Sn2CuPdHf (No. 119) / BEEF-vdW / cell volume (10 atoms): 200.1 Å³
Cu2Al3 (P-3m1) / DFT (LDA) / cell volume (Z = 1): 70.46 Å³ / volume per atom: 14.09 Å³
(CH3F)2(Cl2) (C2/m) / rev-vdW-DF2 / cell volume (Z = 2): 321.1 Å³
MnPb2TeO6 (No. 225) / PBEsol+U (remark: not the ground state) / cell volume (40 atoms): 523.2 Å³
GeSiO4 (Cmmm) / RPBE+U / cell volume: 108.8 Å³ / number of atoms in the cell: 12 / volume per atom: 9.067 Å³
TlNa (No. 141) / PET-MAD-S 1.6 (machine-learned potential) (remark: doubtful) / cell volume: 210.2 Å³ / number of atoms in the cell: 8 / volume per atom: 26.27 Å³
BiRh2 (No. 62) / r²SCAN+rVV10 / cell volume: 204.6 Å³ / number of formula units Z: 4
AlTi2C MAX phase (No. 194) / DFT-PBEsol / cell volume: 108.8 Å³ / number of formula units Z: 2